Computed values

InSbSeTe2 [C2/m] | r2SCAN+D3(BJ) | lowest zone-centre optic mode frequency (negative when imaginary) 39.39 cm-1
SnCl3Br [Pmn21], at 3 GPa | rVV10 | lowest zone-centre optic mode frequency (negative when imaginary) 39.32 cm-1
chalcopyrite zinc germanium arsenide, -2% uniaxial strain along [100] | DFT-r2SCAN | lowest zone-centre optic mode frequency (negative when imaginary) 73.99 cm-1
BaGe2Br6 [C2/m], on the lattice of PbGe2Br6 | r2SCAN+rVV10 | lowest zone-centre optic mode frequency (negative when imaginary) -43.12 cm-1
ZnNa2SiS4 [Pc] | PET-MAD-S 1.6 (machine-learned potential) | lowest zone-centre optic mode frequency (negative when imaginary) 59.50 cm-1
Sb2ScAlO6 [R3m], +1.5% shear strain between [1-100] and [0001] | DFT-r2SCAN | lowest zone-centre optic mode frequency (negative when imaginary) 70.37 cm-1 | orientationally averaged electronic relative permittivity ε_r,∞ 4.525 | n_∞ (orientational average) 2.127
C2FNO [P-1] | r2SCAN+D3(BJ) | lowest zone-centre optic mode frequency (negative when imaginary) 49.94 cm-1
AgCuAl [P-6m2] | DFT-HSE06 | lowest zone-centre optic mode frequency (negative when imaginary) -53.84 cm-1
Ca2NCl [R-3m] | DFT-PBEsol | lowest zone-centre optic mode frequency (negative when imaginary) 129.7 cm-1 | orientationally averaged electronic relative permittivity ε_r,∞ 4.743 | n_∞ (orientational average) 2.178 | extraordinary minus ordinary refractive index -0.082
Au7Si [Fm-3m] | DFT-HSE06 | lowest zone-centre optic mode frequency (negative when imaginary) -43.53 cm-1
RuO2 [P42/mnm] | GAM | lowest zone-centre optic mode frequency (negative when imaginary) 172.2 cm-1
GaInMg5 [P4/mmm] | DFT-PBEsol | lowest zone-centre optic mode frequency (negative when imaginary) 90.28 cm-1 | e-ph resistivity at 300 K (I ∥ ab) 9.361 μΩ·cm | phonon-limited resistivity along the c axis at 300 K 8.585 μΩ·cm | e-ph coupling constant 0.354 | electron mean free path at 300 K 14.49 nm
Zn4SnSe5 [I-4m2] | DFT-PBEsol (remark: doubtful: two programs disagree under PBEsol) | lowest zone-centre optic mode frequency (negative when imaginary) -26.59 cm-1
Al4AsSb3 [P3m1] | DFT-r2SCAN | lowest zone-centre optic mode frequency (negative when imaginary) 44.53 cm-1 | lattice thermal conductivity (κ_xx + κ_yy + κ_zz)/3 at 300 K 34.33 W/mK | κ_lat ⊥ c at 300 K 37.52 W/mK | κ_L along the c axis at 300 K 27.94 W/mK | isotopically pure lattice thermal conductivity κ_pure at 300 K, averaged over x, y and z 35.21 W/mK
Zn3Hg2S5 [R3m] | DFT-PBEsol | lowest zone-centre optic mode frequency (negative when imaginary) 22.94 cm-1
Na2TlPSe4 [I-42m] | DFT-PBEsol | lowest zone-centre optic mode frequency (negative when imaginary) 13.65 cm-1 | orientationally averaged electronic relative permittivity ε_r,∞ 6.253 | n_∞ (orientational average) 2.501 | extraordinary minus ordinary refractive index 0.238